Calculated properties

triclinic C15H16O5 in P-1 by r²SCAN+rVV10 -> volume per atom 9 A^3/atom
monoclinic V6Cu2O15 in C2/m, double counting: following, bands: pbesol, kelvin: 600 by PBEsol+DMFT at 600 K -> magnetic-ion contribution to the states at the poorer edge of the DMFT gap (0 if there is no gap or a wide band sets it) 0.00 %
orthorhombic FeTe in Cmme by r²SCAN+rVV10 -> shortest Fe–Te distance 2.61 angstrom
monoclinic Nb2Te6I in P2_1/c by r²SCAN+rVV10 -> mean Bader effective charge QB of Nb 1.18 e, mean Bader effective charge QB of Te -0.32 e, mean Bader effective charge QB of I -0.47 e
Mn2N in P63/mmc, +1.2% biaxial strain in the (0001) plane by HSE12s -> volume per atom 9 A^3/atom
monoclinic Zn2MoO7Te in P2_1 by r2SCAN meta-GGA -> convex hull distance ΔE_hull 0.0 meV/atom, cohesive energy (E_coh) 4.49 eV per atom, density ρ 4.96 g cm⁻³, ΔHf (incl. SOC) -1.689 eV per atom; vs measured: density 4.978 g/cm³ (monoclinic, from X-ray cell)
Zr3Ir7Si4 in C2/m by r2SCAN meta-GGA -> absorptive part of the interband relative permittivity at 3 eV 18, absorptive part of the interband relative permittivity at 5 eV 9.9
rhombohedral Mn3Tl2F8 in R-3m by r²SCAN+U (remark: the magnetic order is undecided) -> net magnetization 1.2 μB/atom
monoclinic UTl2O2Cl4 in C2/m by r²SCAN+rVV10 -> Vzz at the Tl nucleus -3.00 ×10²¹ V/m², (Vxx − Vyy)/Vzz at the Tl site 0.34, Vzz at the U nucleus 70.5 ×10²¹ V/m², (Vxx − Vyy)/Vzz at the U site 0.12, Vzz at the O nucleus 0.56 ×10²¹ V/m², (Vxx − Vyy)/Vzz at the O site 0.64
tetragonal BiCaBaF in P4/nmm by PBEsol+D3 (remark: without LO-TO splitting) -> highest optical phonon frequency at Γ 226 cm^-1
trigonal Al3NP2 in P3m1, (0001)-plane biaxial strain: -2% by HSE06 hybrid DFT -> volume per atom 16 A^3/atom
ScHf3Cu2 in P4mm by r2SCAN meta-GGA -> calculated bandgap energy 0.0 eV
monoclinic PdSiSe3 in C2/m by r²SCAN+rVV10 shifted to the HSE06 gap -> n(589 nm) at 5° from the a axis 2.91, refractive index along the b axis at 589 nm 3.59, refractive index at 589 nm nearly normal to the ab plane 3.81
monoclinic InNi2Hf2Sb in Pm by r2SCAN meta-GGA -> average atomic basin volume of hafnium from Bader analysis 15.2 Å3, average atomic basin volume of nickel from Bader analysis 17.0 Å3, average atomic basin volume of indium from Bader analysis 22.3 Å3, average atomic basin volume of antimony from Bader analysis 25.5 Å3
monoclinic CaInP2O8 in C2/m by r2SCAN meta-GGA -> C55 45.5 GPa, C66 26.9 GPa, C15 -15.4 GPa, C25 -4.2 GPa
GdHBrCl in P-6m2 by r²SCAN+rVV10 -> in-plane (ab) hole effective mass 2.3 m_e, mh* (∥ c) 8.7 m_e